Calculations on CaPtAl3 (space group Fmm2) with BLYP yield a unit cell volume of 418.8 Å³ and a number of formula units Z of 4. With PBE, we obtain for Sr2CuO2Br2 (space group I4/mmm) a unit cell volume of 306.2 Å³ and a number of formula units Z of 2. With r²SCAN, we obtain for La2Pd4Zn3Ge (space group P-4m2) a unit cell volume (Z = 1) of 194.6 Å³. With vdW-DF-cx, we obtain for Co₂ZnSi (space group #225) a unit cell volume of 175.4 Å³, a number of formula units Z of 4 and a volume per atom of 10.96 Å³. With r²SCAN+rVV10, we obtain for KPd2InGe (space group P4/nmm) a unit cell volume of 217.3 Å³ and a number of formula units Z of 2. Calculations on LaYZnGa (space group #44) with MACE-MPA-0 (machine-learned potential) yield a unit cell volume (8 atoms) of 198.8 Å³. Calculations on Sc₅PdSn₄ (space group #123) with r²SCAN yield a unit cell volume of 217.5 Å³ and a number of atoms in the cell of 10. Calculations on Fe₂PtCo (space group #47) with MACE-MPA-0 (machine-learned potential) yield a unit cell volume of 51.73 Å³ and a number of formula units Z of 1. Calculations on La₂Pt₈As (space group #38) with r²SCAN yield a unit cell volume (22 atoms) of 418.9 Å³. Calculations on Nb2Fe (space group Pmmm) with r²SCAN yield a unit cell volume of 190.2 Å³ and a number of formula units Z of 4. With LDA, we obtain for Pt₂Cu₃ (space group #139) a unit cell volume of 124.6 Å³ and a number of atoms in the cell of 10. With MACE-MPA-0 (machine-learned potential), we obtain for IrHf₂NbO₈ (space group #35) a unit cell volume (24 atoms) of 295.4 Å³. With HSE06, we obtain for LaScOTe2 (space group P4/nmm) a unit cell volume (Z = 2) of 261.5 Å³. Calculations on Cu₂MgTiS₄ (space group #121) with r²SCAN yield a unit cell volume of 313.1 Å³, a number of formula units Z of 2 and a volume per atom of 19.57 Å³. With HSEsol, we obtain for VB₃ (space group #12) a unit cell volume of 119.7 Å³, a number of atoms in the cell of 16 and a volume per atom of 7.480 Å³. With PET-OMAD-S+D3(BJ) (machine-learned potential), we obtain for NaMgBi (space group F-43m) a unit cell volume (Z = 4) of 332.5 Å³ and a volume per atom of 27.70 Å³.